First-principles data

1. Zr2Co2Pt (P4/mbm, No. 127): DFT (r2SCAN) absorption of a small sphere in water (400 to 700 nm) 12 μm²/μm³, absorption of a small sphere in water (700 to 1350 nm) 4.5 μm²/μm³
2. MnNb4S8 (P63/mmc, No. 194): DFT (r2SCAN) plasma frequency 1.88 eV, rms Fermi velocity 2.53 ×10⁵ m/s, resistivity times mean free path 38.6 ×10⁻¹⁶ Ω m², lowest plasma frequency 1.23 eV, highest plasma frequency 2.14 eV, resistivity times mean free path along best axis 30.4 ×10⁻¹⁶ Ω m²
3. CaAuInGa (C2/m): DFT (r2SCAN) states at the Fermi level per eV per atom of its element (Ca 3d) 0.29, states at the Fermi level per eV per atom of its element (Au 5d) 0.061, states at the Fermi level per eV per atom of its element (In 5s) 0.046, states at the Fermi level per eV per atom of its element (In 5p) 0.25, states at the Fermi level per eV per atom of its element (Ga 4s) 0.045, states at the Fermi level per eV per atom of its element (Ga 4p) 0.31
4. SrTiO3 (P4mm), Nb on Ti's site: hybrid DFT (HSE06) (remark: By its imaginary polar vibration the perfect crystal would distort at 0 K, and these numbers are for the undistorted form) transition level above valence band (+1/0) 3.36 eV, transition level below conduction band (+1/0) 0.00 eV
5. BaCuAs (P-6m2), holes: HSE06 with spin–orbit coupling highest power factor over relaxation time (300 K) 4.6 ×10¹⁰ W/(m K² s), highest power factor over relaxation time (600 K) 16 ×10¹⁰ W/(m K² s), highest power factor over relaxation time (900 K) 31 ×10¹⁰ W/(m K² s)
6. film of monoclinic Pd5B2(100) on cubic SrTiO3(110): r2SCAN+rVV10 (remark: this method failed a lab check: work of separation) work of separation 1.26 J/m²
7. Mg3Ag2Ga3 (Cmcm, No. 63): DFT (r2SCAN) reflectance (450 nm) 72 %, reflectance (550 nm) 68 %, reflectance (633 nm) 66 %, reflectance (650 nm) 66 %
8. gamma-InSe, sheared by +3% between the [1-100] and [0001] axes: rVV10 lowest optical phonon at the zone centre (negative if imaginary) 36.50 cm⁻¹
9. YRuSi (P4/nmm, No. 129): DFT-PBEsol elastic constant C33 152.7 GPa, elastic constant C44 47.61 GPa, Poisson's ratio (Hill average) 0.266, longitudinal speed of sound in a polycrystal 5.527 km/s, transverse speed of sound in a polycrystal 3.119 km/s, elastic Debye temperature 388.9 K
10. BaAg5Sn7 (Imm2, No. 44): DFT (r2SCAN) nearest neighbours (Ag–Sn) 2.88 Å, nearest neighbours (Ag–Ag) 2.93 Å, nearest neighbours (Sn–Sn) 2.93 Å, nearest neighbours (Ba–Sn) 3.45 Å
11. RbYbO2 (R-3m): DFT (r2SCAN) quadrupole coupling size (O) 0.379 MHz, highest NQR line (O) 0.114 MHz
12. Ba2PbSrO4 (P4/mmm): hybrid DFT (HSE06) electron effective mass 0.37 m_e
13. ZnCd3Te4 (R3m, No. 160): PET-OMAD-S+D3(BJ) (machine-learned potential) elastic constant C44 12.81 GPa, Poisson's ratio (Hill average) 0.356, longitudinal speed of sound in a polycrystal 3.318 km/s, transverse speed of sound in a polycrystal 1.569 km/s, elastic Debye temperature 166.6 K
14. YPd2In2 (P21/m, No. 11): DFT (r2SCAN) electrons per atom (filled shells, In 5p) 2.2, band centre from the Fermi level (filled shells, In 5p) -2.78 eV
15. Ag2HgSnTe3S (Cm, No. 8), substitutional La on the Hg site (La_Hg), defect formation energy minimized over growth conditions: r2SCAN+rVV10 with HSE06 band edges formation energy with Fermi level at valence band top (charge +1) 1.71 eV, formation energy with Fermi level at valence band top (charge 0) 2.25 eV, formation energy with Fermi level at valence band top (charge -1) 3.38 eV
16. (110) YHfNi2 surface (Amm2, No. 38), spin-unpolarized: DFT (r2SCAN) surface energy 1.43 J/m2
17. Ba2Pt3Zn (Pmm2, No. 25): DFT (r2SCAN) permittivity at 633 nm (ε1) 7.4, permittivity at 633 nm (ε2) 14
18. film of TiSi2(001) [Fddd] on cubic AgBr(111): r2SCAN+rVV10 (remark: this method failed a lab check: work of separation) work of separation 1.35 J/m²
19. amorphous In65Ge22Hf13 oxide: r2SCAN+rVV10 (remark: a learned potential made the glass) electronic dielectric constant 4.09, static dielectric constant 15.8
20. LiPtF6 (R-3, No. 148): hybrid DFT (HSE06) sizes of the largest moments within atomic spheres (Pt) 0.44 μB
21. YZr5Zn6 (Immm, No. 71): PET-MAD-S 1.6 (machine-learned potential) bulk modulus 94 GPa
22. La2Rh3Ag (R-3m, No. 166): DFT (r2SCAN) theoretical band gap 0.00 eV
23. orthorhombic Sb2Se3: r2SCAN+rVV10 density 5.74 g/cm³, energy above competing phases -51 meV/atom, cohesive energy 3.03 eV/atom [measured: density 5.81 g/cm³ (orthorhombic), cohesive energy 2.82 eV per atom (heats of formation)]
24. ilmenite-type NiTiO3: r2SCAN+U shifted to the HSE06 gap refractive index at 589 nm (across c) 2.37, refractive index at 589 nm (along c) 2.23